r2SCAN+rVV10 run on K2CuCl5 in Pnma finished: bulk modulus K = 25 GPa
r2SCAN+rVV10 run on Ba4Ta6O19 in I23 finished: ΔHf = -3.30 eV atom⁻¹
DFT-r2SCAN run on La3NiIn11 in P4/mmm finished: average Bader charge of La = 1.22 e, average Bader charge of Ni = -0.50 e, average Bader charge of In = -0.29 e
r2SCAN+D3(BJ)+SOC run on Zr3Ru in Immm finished: ΔHf = -0.34 eV atom⁻¹
r2SCAN + spin-orbit coupling run on MgZrO3 in R3c, electrons in the conduction band finished: thermopower S with 1e+18 carriers/cm³ at 900 K = -864 μV K⁻¹, thermopower S with 1e+19 carriers/cm³ at 900 K = -666 μV K⁻¹, thermopower S with 1e+20 carriers/cm³ at 900 K = -468 μV K⁻¹, thermopower S with 1e+21 carriers/cm³ at 900 K = -270 μV K⁻¹
r2SCAN + spin-orbit coupling run on Ba4Nb2WO12 in R3m, electrons finished: peak relaxation-time-normalized power factor at 300 K = 6.9 ×10¹⁰ W/(m K² s), peak relaxation-time-normalized power factor at 600 K = 22 ×10¹⁰ W/(m K² s), peak relaxation-time-normalized power factor at 900 K = 35 ×10¹⁰ W/(m K² s)
r2SCAN+rVV10 run on CsP7 in Pbcm finished: volume per atom = 26.1 Å3/atom
r2SCAN+rVV10 run on K2UTiSe4 in P2/m finished: ΔHf = -1.53 eV atom⁻¹
MEAM (force field) run on L12 TiCo3 in Pm-3m, +0.75% (001) biaxial strain (remark: without LO-TO splitting) finished: highest-frequency Γ mode without LO–TO splitting = 276 1/cm
ωB97X run on Al3BP3As in Pmm2, -0.5% (001) biaxial strain finished: calculated energy band gap = 5.87 eV
r2SCAN+U+rVV10 run on KFeBr3 in Pnma finished: Vzz at the K nucleus = -0.72 ×10²¹ V/m², (Vxx − Vyy)/Vzz at the K site = 0.93, K quadrupolar coupling constant CQ (absolute value) = 1.06 MHz, highest pure quadrupole resonance frequency of potassium = 0.599 MHz, Vzz at the Fe nucleus = 16.8 ×10²¹ V/m², (Vxx − Vyy)/Vzz at the Fe site = 0.12
r2SCAN+rVV10 with HSE06 band edges run on F-43m GaAs(110) on Fm-3m Ba2MgWO6(110) finished: valence-band edge of GaAs above that of Ba2MgWO6 = 3.21 eV, conduction-band edge of GaAs above that of Ba2MgWO6 = 0.224 eV
DFT-r2SCAN run on NbFeAs in F-43m finished: volume per atom = 15.1 Å3/atom
DFT-r2SCAN run on VMo2Al in P42/mmc finished: partial DOS of V 3d states at EF per eV and V atom = 1.19, partial DOS of Mo 4d states at EF per eV and Mo atom = 0.36, partial DOS of Al 3p states at EF per eV and Al atom = 0.17
r2SCAN+U+rVV10 run on Na2VBr2Cl2 in Cmmm finished: effective mass of holes in the c direction = 11 m_e, hole effective mass along the b axis = 24 m_e, hole eff. mass (a direction) = 40 m_e
r2SCAN+rVV10 run on Co2FeAl (100) [Fm-3m]/NaBr (100) [Fm-3m] interface finished: shortest interfacial contact distance = 2.83 Å, dipole potential step across the interface = 1.57 eV